Within r2SCAN+rVV10 with HSE06 band edges, a film of orthorhombic BaZnF<sub>4</sub>(010) on cubic InP(110) is found to have a valence band offset of BaZnF<sub>4</sub> with respect to InP of -4.56 eV and a conduction band offset of BaZnF<sub>4</sub> with respect to InP of 1.22 eV.
a film of β-NaN<sub>3</sub>(01-12) on tetragonal SrO<sub>2</sub>(001) was studied in r2SCAN+rVV10 with HSE06 band edges, where its valence band offset of NaN<sub>3</sub> with respect to SrO<sub>2</sub> equals -0.23 eV and its conduction band offset of NaN<sub>3</sub> with respect to SrO<sub>2</sub> equals 0.30 eV.
a film of rock-salt KI(110) on tetragonal BaHfN<sub>2</sub>(001) was studied in r2SCAN+rVV10 with HSE06 band edges, where its valence band offset of KI with respect to BaHfN<sub>2</sub> equals -3.08 eV and its conduction band offset of KI with respect to BaHfN<sub>2</sub> equals -0.51 eV.
Pm-3m SrZrO3(110) on Fd-3m Ca2Ta2O7(110) was studied in r2SCAN+rVV10 with HSE06 band edges, where its valence band offset of SrZrO<sub>3</sub> with respect to Ca<sub>2</sub>Ta<sub>2</sub>O<sub>7</sub> equals -0.486 eV and its conduction band offset of SrZrO<sub>3</sub> with respect to Ca<sub>2</sub>Ta<sub>2</sub>O<sub>7</sub> equals 0.651 eV.
a film of cubic CdS(110) on tetragonal InGaP<sub>2</sub>(100) [zincblende (110)] was studied in r2SCAN+rVV10 with dielectric-dependent hybrid r2SCAN band edges (remark: not checked against measurements), where its valence band offset of CdS with respect to InGaP<sub>2</sub> equals -1.27 eV and its conduction band offset of CdS with respect to InGaP<sub>2</sub> equals -0.56 eV.
a film of trigonal Pr<sub>2</sub>O<sub>2</sub>Se(0001) on trigonal Te(10-10) was studied in r2SCAN+rVV10 with HSE06 band edges (remark: 4f levels left out), where its valence band offset of Pr<sub>2</sub>O<sub>2</sub>Se with respect to Te equals -0.56 eV and its conduction band offset of Pr<sub>2</sub>O<sub>2</sub>Se with respect to Te equals 2.03 eV.
Within r2SCAN+rVV10 with HSE06 band edges, a film of rhombohedral CuGaO<sub>2</sub>(01-12) on cubic PbSe(100) is found to have a valence band offset of CuGaO<sub>2</sub> with respect to PbSe of -0.56 eV.
a film of hexagonal CaAgP(10-10) on rhombohedral Bi<sub>2</sub>Se<sub>3</sub>(0001) was studied in r2SCAN+rVV10 with HSE06 band edges, where its valence band offset of CaAgP with respect to Bi<sub>2</sub>Se<sub>3</sub> equals 1.45 eV.
Within r2SCAN+rVV10 with HSE06 band edges, a film of orthorhombic Pb<sub>3</sub>O<sub>4</sub>(100) on rhombohedral YOF(0001) is found to have a valence band offset of Pb<sub>3</sub>O<sub>4</sub> with respect to YOF of 0.83 eV and a conduction band offset of Pb<sub>3</sub>O<sub>4</sub> with respect to YOF of -4.09 eV.
a film of cubic AlAs(110) on tetragonal AlInAs<sub>2</sub>(100) [zincblende (110)], fit 3 was studied in HSE06 hybrid DFT (remark: this method missed its lab check), where its valence band offset of AlAs with respect to AlInAs<sub>2</sub> equals -0.45 eV and its conduction band offset of AlAs with respect to AlInAs<sub>2</sub> equals 0.12 eV.
Fd-3m Ge(100) on I4/mmm Sr3Ti2O7(001) was studied in r2SCAN+rVV10 with HSE06 band edges, where its valence band offset of Ge with respect to Sr<sub>3</sub>Ti<sub>2</sub>O<sub>7</sub> equals 3.58 eV and its conduction band offset of Ge with respect to Sr<sub>3</sub>Ti<sub>2</sub>O<sub>7</sub> equals 0.80 eV.
a film of orthorhombic Bi<sub>2</sub>O<sub>2</sub>S(021) on trigonal CaZn<sub>2</sub>P<sub>2</sub>(0001) was studied in r2SCAN+rVV10 with HSE06 band edges, where its valence band offset of Bi<sub>2</sub>O<sub>2</sub>S with respect to CaZn<sub>2</sub>P<sub>2</sub> equals -1.26 eV and its conduction band offset of Bi<sub>2</sub>O<sub>2</sub>S with respect to CaZn<sub>2</sub>P<sub>2</sub> equals -1.42 eV.
P21/m V2O5(001) on C2/m BaBiO3(20-1) was studied in r2SCAN+rVV10 with HSE06 band edges, where its valence band offset of V<sub>2</sub>O<sub>5</sub> with respect to BaBiO<sub>3</sub> equals -2.05 eV and its conduction band offset of V<sub>2</sub>O<sub>5</sub> with respect to BaBiO<sub>3</sub> equals 0.19 eV.
a film of orthorhombic PtGeSe(010) on orthorhombic RuAs<sub>2</sub>(101) was studied in r2SCAN+rVV10 with HSE06 band edges, where its valence band offset of PtGeSe with respect to RuAs<sub>2</sub> equals -0.12 eV and its conduction band offset of PtGeSe with respect to RuAs<sub>2</sub> equals -0.22 eV.
P21/c As2Se3(010) on Cccm SrGa2Te4(010) was studied in r2SCAN+rVV10 with HSE06 band edges, where its valence band offset of As<sub>2</sub>Se<sub>3</sub> with respect to SrGa<sub>2</sub>Te<sub>4</sub> equals -1.22 eV and its conduction band offset of As<sub>2</sub>Se<sub>3</sub> with respect to SrGa<sub>2</sub>Te<sub>4</sub> equals -0.10 eV.
Pm-3m KZnF3(110) on Fm-3m ZrO2(110) was studied in r2SCAN+rVV10 with HSE06 band edges, where its valence band offset of KZnF<sub>3</sub> with respect to ZrO<sub>2</sub> equals -0.984 eV and its conduction band offset of KZnF<sub>3</sub> with respect to ZrO<sub>2</sub> equals 0.399 eV.
Within r2SCAN+rVV10 with HSE06 band edges, a film of orthorhombic RbO(001) on cuprite Cu<sub>2</sub>O(110) is found to have a valence band offset of RbO with respect to Cu<sub>2</sub>O of 0.411 eV and a conduction band offset of RbO with respect to Cu<sub>2</sub>O of 1.96 eV.
As measured, the interface of Ge with GaP has a valence band offset of 0.8 eV (Ge's edge is the higher, photoemission) and a conduction band offset of 0.77 eV (GaP's edge is the higher, (110) face, amorphous Ge on GaP(110), photoemission). Within r2SCAN+rVV10 with HSE06 band edges, a film of cubic Ge(110) on cubic GaP(110) is found to have a valence band offset of Ge with respect to GaP of 1.23 eV and a conduction band offset of Ge with respect to GaP of -0.31 eV.
Within r2SCAN+rVV10 with HSE06 band edges, a film of rhombohedral CaPtF<sub>6</sub>(01-12) on hexagonal MoSe<sub>2</sub>(0001) is found to have a valence band offset of CaPtF<sub>6</sub> with respect to MoSe<sub>2</sub> of -3.30 eV and a conduction band offset of CaPtF<sub>6</sub> with respect to MoSe<sub>2</sub> of -0.05 eV.
Within r2SCAN+rVV10 with HSE06 band edges, F-43m AlP(110) on Pnma MoO3(100) is found to have a valence band offset of AlP with respect to MoO<sub>3</sub> of 2.07 eV and a conduction band offset of AlP with respect to MoO<sub>3</sub> of 1.14 eV.
Within r2SCAN+rVV10 with HSE06 band edges, a film of hexagonal InN(0001)A on rhombohedral InSe(0001) is found to have a valence band offset of InN with respect to InSe of -1.05 eV and a conduction band offset of InN with respect to InSe of -1.49 eV.
Within r2SCAN+rVV10 with HSE06 band edges, Ibam SiS2(010) on I41/amd TiO2(112) is found to have a valence band offset of SiS<sub>2</sub> with respect to TiO<sub>2</sub> of 1.43 eV and a conduction band offset of SiS<sub>2</sub> with respect to TiO<sub>2</sub> of 1.71 eV.
Within r2SCAN+rVV10 with HSE06 band edges, a film of cubic PtP<sub>2</sub>(110) on trigonal Si<sub>3</sub>N<sub>4</sub>(10-10) is found to have a valence band offset of PtP<sub>2</sub> with respect to Si<sub>3</sub>N<sub>4</sub> of 1.28 eV and a conduction band offset of PtP<sub>2</sub> with respect to Si<sub>3</sub>N<sub>4</sub> of -3.10 eV.
C2/m AlNbO4(110) on Pnnm RuSb2(010) was studied in r2SCAN+rVV10 with HSE06 band edges, where its valence band offset of AlNbO<sub>4</sub> with respect to RuSb<sub>2</sub> equals -2.66 eV and its conduction band offset of AlNbO<sub>4</sub> with respect to RuSb<sub>2</sub> equals 1.94 eV.
a film of CaFe2O4-type SrY<sub>2</sub>O<sub>4</sub>(001) on orthorhombic Ca<sub>2</sub>SnO<sub>4</sub>(101) was studied in r2SCAN+rVV10 with HSE06 band edges, where its valence band offset of SrY<sub>2</sub>O<sub>4</sub> with respect to Ca<sub>2</sub>SnO<sub>4</sub> equals 0.415 eV and its conduction band offset of SrY<sub>2</sub>O<sub>4</sub> with respect to Ca<sub>2</sub>SnO<sub>4</sub> equals 1.24 eV.
Within r2SCAN+rVV10 with HSE06 band edges, a film of chalcopyrite MgGeP<sub>2</sub>(100) on TiO<sub>2</sub>(112) (I4<sub>1</sub>/amd) is found to have a valence band offset of MgGeP<sub>2</sub> with respect to TiO<sub>2</sub> of 2.88 eV and a conduction band offset of MgGeP<sub>2</sub> with respect to TiO<sub>2</sub> of 1.37 eV.
R-3m KLuS2(0001) on F-43m InSb(110) was studied in r2SCAN+rVV10 with HSE06 band edges, where its valence band offset of KLuS<sub>2</sub> with respect to InSb equals 0.41 eV and its conduction band offset of KLuS<sub>2</sub> with respect to InSb equals 3.61 eV.
a film of cubic InAs(100) on tetragonal CdZnTe<sub>2</sub>(001) [zincblende (100)], fit 4 was studied in r2SCAN+rVV10 (remark: not checked against measurements), where its valence band offset of InAs with respect to CdZnTe<sub>2</sub> equals -0.19 eV and its conduction band offset of InAs with respect to CdZnTe<sub>2</sub> equals -1.28 eV.
Within r2SCAN+rVV10 with HSE06 band edges, a film of cubic Rb<sub>2</sub>S(111) on cubic Rb<sub>2</sub>Se(111) is found to have a valence band offset of Rb<sub>2</sub>S with respect to Rb<sub>2</sub>Se of -0.238 eV and a conduction band offset of Rb<sub>2</sub>S with respect to Rb<sub>2</sub>Se of 0.0908 eV.
Within r2SCAN+rVV10 with HSE06 band edges, a film of trigonal BaMg<sub>2</sub>P<sub>2</sub>(0001) on tetragonal CuGaS<sub>2</sub>(110) is found to have a valence band offset of BaMg<sub>2</sub>P<sub>2</sub> with respect to CuGaS<sub>2</sub> of -0.352 eV and a conduction band offset of BaMg<sub>2</sub>P<sub>2</sub> with respect to CuGaS<sub>2</sub> of -0.779 eV.
Within r2SCAN+rVV10 with HSE06 band edges, a film of trigonal BaMg<sub>2</sub>Bi<sub>2</sub>(10-11) on M-LiTa<sub>3</sub>O<sub>8</sub>(010) is found to have a valence band offset of BaMg<sub>2</sub>Bi<sub>2</sub> with respect to LiTa<sub>3</sub>O<sub>8</sub> of 4.73 eV and a conduction band offset of BaMg<sub>2</sub>Bi<sub>2</sub> with respect to LiTa<sub>3</sub>O<sub>8</sub> of 0.391 eV.
a film of orthorhombic PtO<sub>2</sub>(100) on orthorhombic MoO<sub>3</sub>(100) was studied in r2SCAN+rVV10 with HSE06 band edges, where its valence band offset of PtO<sub>2</sub> with respect to MoO<sub>3</sub> equals 1.73 eV and its conduction band offset of PtO<sub>2</sub> with respect to MoO<sub>3</sub> equals 0.644 eV.